compound & functional & remark & calculated insulator gap [eV] \\
\hline
amorphous Ge$_{0.6}$Hf$_{0.4}$O$_{1.22}$N$_{0.52}$ on a 4H-SiC substrate & dielectric-dependent PBE0 & a learned potential made the glass & 4.737 \\
amorphous Mg$_{0.7}$Sc$_{0.3}$O$_{1.15}$ on a gallium nitride substrate & dielectric-dependent PBE0 & a learned potential made the glass & 5.810 \\
amorphous Sc$_{0.8}$Si$_{0.2}$O$_{0.97}$N$_{0.42}$ on a gallium nitride substrate & dielectric-dependent PBE0 & a learned potential made the glass & 4.718 \\
amorphous Ba$_{0.7}$Si$_{0.3}$O$_{0.95}$N$_{0.24}$ on a gallium nitride substrate & dielectric-dependent PBE0 & a learned potential made the glass & 3.914 \\